DFT results

MgZn3Te4 (P-43m) was studied in PBE, where its volume of the unit cell equals 245.9 Å³ and its number of formula units Z equals 1.
Within r2SCAN, Li2CuAuO4 (P42/mnm) is found to have a volume of the unit cell of 170.7 Å³, a number of atoms in the cell of 16 and a volume per atom of 10.67 Å³.
CrCo2In (Fm-3m) was studied in PBEsol, where its volume of the unit cell equals 203.7 Å³ and its number of atoms in the cell equals 16.
Within PW91, SnSi2 (I4/mmm) is found to have a volume of the unit cell (6 atoms) of 119.9 Å³.
Within HISS, SrPb5Si2Cl4 (C2/m) is found to have a volume of the unit cell of 754.6 Å³ and a number of atoms in the cell of 24.
Within BEEF-vdW, LiMnAsO (Pmma) is found to have a volume of the unit cell of 115.7 Å³ and a number of atoms in the cell of 8.
Within vdW-DF3-opt2, TaVNi2Al2 (P-4m2) is found to have a volume of the unit cell (6 atoms) of 90.11 Å³.
Within r2SCAN, Li2MnNi4In3 (R3m) is found to have a volume of the unit cell (hexagonal axes) of 426.9 Å³ and a number of atoms in the cell of 30.